Calculated properties

DFT (PBE) run on O2Zr in C2/m finished: volume of the unit cell = 361.9 Å³, number of atoms in the cell = 24
r2SCAN+D4 run on S8VW in P1 finished: unit cell volume = 462.4 Å³, number of atoms in the cell = 20
PET-OMAD-S (machine-learned potential) run on AgPt2Ru3 in Cm finished: unit-cell volume (Z = 2) = 172.6 Å³
HSE12s run on AuCaSiZn2 in I4mm finished: unit cell volume = 192.4 Å³, number of formula units Z = 2
DFT (r2SCAN) run on NiPd4Al5 in P4/mmm finished: unit cell volume = 137.2 Å³, number of atoms in the cell = 10, volume per atom = 13.72 Å³
DFT (LDA) run on LaNi2ScSn2 in P-3m1 finished: volume of the conventional unit cell (Z = 1) = 119.0 Å³, volume per atom = 19.83 Å³
DFT (PBEsol) run on C2HfNTi2 in I4mm finished: unit-cell volume (Z = 2) = 126.6 Å³, volume per atom = 10.55 Å³
DFT (r2SCAN) run on Al2C2Nd in P-3m1 finished: unit-cell volume (Z = 1) = 68.05 Å³
DFT (PBEsol) run on AsFe2IZr2 in R3m finished: volume of the unit cell (hexagonal axes) = 313.3 Å³, number of atoms in the cell = 18
DFT (r2SCAN) run on Mg2O4Zr in C2/m finished: unit cell volume = 180.0 Å³, number of atoms in the cell = 14
DFT (PBEsol) run on Ru5Ni2Ge4 in P3m1 finished: cell volume V (11 atoms) = 150.9 Å³, volume per atom = 13.72 Å³
DFT (PBEsol) run on ZrV3Si8 in Cm finished: conventional cell volume (24 atoms) = 326.6 Å³
r2SCAN+rVV10 run on GeSc4Se7 in P-3m1 finished: conventional cell volume = 287.6 Å³, number of atoms in the cell = 12
DFT (PBEsol) run on Pd2AgSn2 in P-3m1 finished: cell volume = 96.33 Å³, number of formula units Z = 1
DFT (r2SCAN) run on Hf3ZrAu4In2 in Amm2 finished: volume of the unit cell (40 atoms) = 799.8 Å³, volume per atom = 19.99 Å³
DFT (r2SCAN) run on IrRu2V in Imm2 finished: unit cell volume (Z = 2) = 108.4 Å³, volume per atom = 13.55 Å³
hybrid DFT (HSE06) run on beta-cristobalite SiO2 in I-42d finished: volume of the unit cell (12 atoms) = 184.4 Å³
DFT (PBEsol) run on Ac4Br4S3Se in I-42m finished: unit cell volume = 750.8 Å³, number of formula units Z = 2, volume per atom = 31.28 Å³
rVV10 run on Hf3C2N in P-3m1 finished: cell volume = 75.23 Å³, number of formula units Z = 1
DFT (PBEsol) run on CuLaS3Sn in P21/m finished: unit-cell volume (12 atoms) = 257.5 Å³
DFT (PBEsol) run on CN2VZr2 in Imm2 finished: volume of the unit cell (Z = 2) = 132.6 Å³, volume per atom = 11.05 Å³
DFT (PBEsol) run on Zr3MoN4 in Pmm2 finished: volume of the conventional unit cell (8 atoms) = 89.60 Å³
hybrid DFT (HSE06) run on CuInMn2S4 in I-42m finished: unit cell volume (Z = 2) = 349.5 Å³
DFT (PBEsol) run on Al3Ni2 in I4/mmm finished: cell volume V (10 atoms) = 124.8 Å³